Simulation summary

Calculations on Mg8Pd2Zn (C2/m, No. 12) with r²SCAN yield a field gradient Vzz (Pd) of 2.15 ×10²¹ V/m², a field gradient's asymmetry (Pd) of 0.55, a quadrupole coupling size (Pd) of 34.2 MHz, a highest NQR line (Pd) of 9.76 MHz, a field gradient Vzz (Zn) of -2.71 ×10²¹ V/m² and a field gradient's asymmetry (Zn) of 0.61.
With r²SCAN, we obtain for V7Si (I4/mmm, No. 139) a plasma energy (a) of 4.0 eV and a plasma energy (c) of 3.4 eV.
With GAM, we obtain for TaTiMo4 (P-3m1, No. 164) a density of states within about 0.2 eV of the Fermi level of 0.904 states/eV per atom.
With r2SCAN with HSE06 band edges, we obtain for the Y self-interstitial in Y3IrO6 (R-3, No. 148) a transition level above valence band (+3/+2) of 0.18 eV, a transition level below conduction band (+3/+2) of 3.67 eV, a transition level above valence band (+2/+1) of 0.64 eV, a transition level below conduction band (+2/+1) of 3.21 eV, a transition level above valence band (+1/0) of 0.89 eV and a transition level below conduction band (+1/0) of 2.96 eV.
Calculations on Sr2AgGa3Al4 (P-4m2, No. 115) with sX-LDA (remark: doubtful) yield a density of states within about 0.4 eV of the Fermi level of 0.238 states/eV per atom.
With r2SCAN+rVV10, we obtain for AlPS4 (I222, No. 23) a field gradient Vzz (Al) of -1.20 ×10²¹ V/m², a field gradient's asymmetry (Al) of 0.15, a quadrupole coupling size (Al) of 4.24 MHz, a highest NQR line (Al) of 1.27 MHz, a field gradient Vzz (P) of 0.30 ×10²¹ V/m² and a field gradient's asymmetry (P) of 0.66.
Calculations on PtS2Cl6 (P-1) with TASK (remark: doubtful) yield a mean electron effective mass of 0.93 m_e.
With r²SCAN, we obtain for BaSn2Te3 (Pmc21, No. 26) a mean electron effective mass of 0.23 m_e.
Calculations on BeZnTe2 (Pmn21, No. 31) with r²SCAN yield a computed band gap of 2.28 eV.
Calculations on La6RhBi2 (P-62m, No. 189) with r2SCAN+rVV10 yield a net spin moment (with spin-orbit coupling) of 1.45 μB per formula unit.
Calculations on hole transport in Cs2ZrSe3 (Cmcm, No. 63) with HSE06 + SOC yield a Seebeck coefficient at 600 K (doping 1e+18 per cm³) of 647 μV/K, a Seebeck coefficient at 600 K (doping 1e+19 per cm³) of 449 μV/K, a Seebeck coefficient at 600 K (doping 1e+20 per cm³) of 254 μV/K and a Seebeck coefficient at 600 K (doping 1e+21 per cm³) of 81 μV/K.
Calculations on amorphous Hf62Ti38 oxide with r2SCAN+rVV10 (remark: a learned potential made the glass) yield a density of 7.414 g/cm³, a Young's modulus of 144.479 GPa, a mean coordination of the cations of 6.103, a mean bond length of 2.051 Å and a formation energy of -3.560 eV/atom.
With r2SCAN and r2SCAN+rVV10, we obtain for Sr5TeSe4 (I4/m) an electronic permittivity of 4.87, an ionic permittivity of 5.67, a refractive index of 2.21, a birefringence of 0.000, a reflectance below the gap of 0.142 and an electronic polarisability of 42.7 Å³ per formula unit.
Calculations on HgCd2 (I4/mmm, No. 139) with anisotropic Eliashberg theory in r2SCAN yield a superconducting temperature by anisotropic Eliashberg theory in r2SCAN of 1.8 K.
With HSE, we obtain for Ta2O5 (C2/m, No. 12) (remark: doubtful: two programs disagree under PBEsol) a mean distance to the nearest neighbour of 1.870 Å, a lattice constant a of 8.614 Å and a lattice constant c of 5.887 Å.
With r2SCAN+rVV10, we obtain for TlCdClF2 (P4mm, No. 99) a mean electron effective mass of 0.58 m_e.